Simulation summary

Q: What does r2SCAN+rVV10 give for Cs2LiP in Cmcm, #63?
A: The mean net atomic charge of Cs from Bader analysis is 0.66 e, the mean net atomic charge of Li from Bader analysis is 0.84 e and the mean net atomic charge of P from Bader analysis is -2.16 e.

Task: estimate the r2SCAN result for Y2Sc2Ge2O in I4/mmm.
Answer: mean net atomic charge of Y from Bader analysis 1.59 e, mean net atomic charge of Sc from Bader analysis 1.51 e, mean net atomic charge of Ge from Bader analysis -2.35 e and mean net atomic charge of O from Bader analysis -1.51 e

Task: estimate the r2SCAN result for Ba2Pt2In in Immm, #71.
Answer: mean net atomic charge of Ba from Bader analysis 1.19 e, mean net atomic charge of Pt from Bader analysis -1.18 e and mean net atomic charge of In from Bader analysis -0.01 e

Task: estimate the r2SCAN result for WPd6Ga in P4/mmm, #123.
Answer: mean net atomic charge of W from Bader analysis 1.13 e, mean net atomic charge of Pd from Bader analysis -0.29 e and mean net atomic charge of Ga from Bader analysis 0.61 e

Q: What does r2SCAN give for BaCaMgIn in F-43m, #216?
A: The mean net atomic charge of Ba from Bader analysis is 0.96 e, the mean net atomic charge of Ca from Bader analysis is 1.29 e, the mean net atomic charge of Mg from Bader analysis is -0.49 e and the mean net atomic charge of In from Bader analysis is -1.76 e.

Q: What does r2SCAN give for Sr2TmTaO6 in P2_1/c, #14?
A: The mean net atomic charge of Sr from Bader analysis is 1.62 e, the mean net atomic charge of Tm from Bader analysis is 2.18 e, the mean net atomic charge of Ta from Bader analysis is 3.01 e and the mean net atomic charge of O from Bader analysis is -1.40 e.

Task: estimate the r2SCAN result for CaCo2GeC in Cmcm.
Answer: mean net atomic charge of Ca from Bader analysis 1.41 e, mean net atomic charge of Co from Bader analysis -0.01 e, mean net atomic charge of Ge from Bader analysis -0.37 e and mean net atomic charge of C from Bader analysis -1.01 e

Q: What does r2SCAN give for LaY5In6 in Immm?
A: The mean net atomic charge of La from Bader analysis is 1.09 e, the mean net atomic charge of Y from Bader analysis is 1.42 e and the mean net atomic charge of In from Bader analysis is -1.36 e.

Task: estimate the r2SCAN result for Zr3Zn4In2 in C2/m, #12.
Answer: mean net atomic charge of Zr from Bader analysis 1.24 e, mean net atomic charge of Zn from Bader analysis -0.55 e and mean net atomic charge of In from Bader analysis -0.76 e

Q: What does r2SCAN give for ZrRuIn5 in P4/mmm, #123?
A: The mean net atomic charge of Zr from Bader analysis is 1.21 e, the mean net atomic charge of Ru from Bader analysis is -0.88 e and the mean net atomic charge of In from Bader analysis is -0.07 e.

Q: What does r2SCAN give for CuInTiS3 in P2_1/m, #11?
A: The mean net atomic charge of Cu from Bader analysis is 0.47 e, the mean net atomic charge of In from Bader analysis is 0.78 e, the mean net atomic charge of Ti from Bader analysis is 1.82 e and the mean net atomic charge of S from Bader analysis is -1.02 e.

Task: estimate the r2SCAN result for Na3Ga(SO4)3 in R-3, #148.
Answer: mean net atomic charge of Na from Bader analysis 0.91 e, mean net atomic charge of Ga from Bader analysis 2.14 e, mean net atomic charge of S from Bader analysis 4.09 e and mean net atomic charge of O from Bader analysis -1.43 e